DFT results

Formula, Symmetry, Method, Enthalpy of formation [eV atom⁻¹]
Ca4Te3O, "Pm-3m, cubic", SOGGA, -1.5
W2Mo3Ni, Cm, MACE-MPA-0 (machine-learned potential), 0.3